Calculated properties

With r2SCAN with the gap of HSE06, with independent particles, we obtain for perovskite calcium hafnium sulfide a film's extinction coefficient k at 365 nm of 0.86 and a film's refractive index n at 365 nm of 3.43.